Computed values

## tetragonal intermetallic Sc₃Ru₂Ga (space group P4/mmm)
r2SCAN results
phonon-limited in-plane resistivity ρab at room temperature: 8.362 uOhm cm
ρph(300 K) along c: 21.93 uOhm cm
EPC constant λ: 0.280
electronic mean free path at room temperature: 12.59 nm

## cubic copper nickel niobium oxide Cu₃Ni₄NbO₁₂ (space group Im-3)
r2SCAN+U results
optical dielectric constant (real part, 633 nm): 2.4
imaginary part of the dielectric function at 633 nm: 4.0

## Pb₀.₅₂₄Ba₀.₄₇₆TiO₃ (space group P4mm), chemically disordered alloy
r2SCAN results
mixing enthalpy: 3.9 meV/atom
Ω (regular solution model): 0.078 eV per shared site
theoretical density: 6.90 g cm⁻³
volume in excess of the Vegard's law prediction: -1.1 %

## trigonal Ta₂CSe₂ (space group P-3m1)
r2SCAN+rVV10 results
absorption cross section per particle volume (C_abs/V) for a small sphere immersed in water, 400 to 700 nm: 15 μm²/μm³
absorption cross section per particle volume (C_abs/V) for a small sphere immersed in water, 700 to 1350 nm: 6.1 μm²/μm³

## trigonal zinc hafnium nitride ZnHfN₂ (space group P3m1)
r2SCANh results
volume per atom: 12 Å3/atom

## monoclinic KSbCl₄ (space group C2/c)
r2SCAN+rVV10 results
abs(CQ) for Sb: 243 MHz
frequency of the uppermost Sb NQR line: 72.3 MHz

## glassy Sn-Zn-Al-In-O (cation ratio Sn:Zn:Al:In = 49:26:18:7)
r2SCAN+rVV10 results
remark: a learned potential made the glass
mean Born charge of Al: 2.92 e
mean Born charge of In: 3.28 e
mean Born charge of O: -2.05 e
mean Born charge of Sn: 4.02 e
mean Born charge of Zn: 2.20 e

## monoclinic sodium yttrium rhodium oxide Na₂YRhO₄ (space group P2/m)
r2SCAN shifted to the HSE06 gap results
long-wavelength refractive index: 2.07
optical dielectric constant: 4.27
589 nm refractive index: 2.14
birefringence in the long-wavelength limit: 0.225
birefringence at 589 nm: 0.266
Abbe number Vd: 19

## trigonal In₂Ti₄BN (space group P-3m1)
r2SCAN results
average interband contribution to Im(ε) in the 800–2500 nm range: 31

## hexagonal intermetallic Ir₂ZrSn (space group P6₃/mmc)
r2SCAN results
5p-projected electron count per Sn site in the occupied bands: 2.7
occupied Sn 5p band center relative to the Fermi level: -4.12 eV

## monoclinic C₁₈H₁₆N₂PtS₂ (space group Cc)
r2SCAN+rVV10 results
convex hull distance ΔE_hull: 174 meV/atom
atomization energy per atom: 5.10 eV/atom
theoretical density: 2.19 g cm⁻³
energy of formation including the spin-orbit interaction: -0.023 eV/atom

## BaH2 (space group Pnma), holes
HSE06 + spin-orbit coupling results
thermoelectric power at 900 K and a carrier density of 1e+18 cm⁻³: 725 uV/K
thermoelectric power at 900 K and a carrier density of 1e+19 cm⁻³: 527 uV/K
thermoelectric power at 900 K and a carrier density of 1e+20 cm⁻³: 330 uV/K
thermoelectric power at 900 K and a carrier density of 1e+21 cm⁻³: 143 uV/K

## triclinic tin lead oxide SnPb₂O₄ (space group P1), ε_biax = +4.5% in the (001) plane, all other strains zero
r2SCAN+rVV10 results
elastic strain energy: 26.35 meV/atom
mean biaxial stress (tension positive): 4.933 GPa

## AgAl3Sb2Te2 (space group P-4m2)
DD-RSH-CAM with spin-orbit coupling results
theoretical band gap Eg: 1.6 eV

## tetragonal lithium yttrium cobalt fluoride LiYCoF₆ (space group P4₂nm)
r2SCAN+U results
NN Co–F separation: 2.03 angstrom
NN Li–F separation: 2.04 angstrom
NN Y–F separation: 2.17 angstrom

## cubic zirconium ruthenium silicide ZrRu₂Si (space group Fm-3m), pressurized to 3 GPa
PBEsol results
lowest zone-center optical phonon frequency (negative if imaginary): 225.6 cm^-1
isotropic average of the lattice thermal conductivity tensor at room temperature: 16.54 W/m-K
orientation-averaged phonon thermal conductivity at room temperature for isotopically pure material: 18.60 W/m-K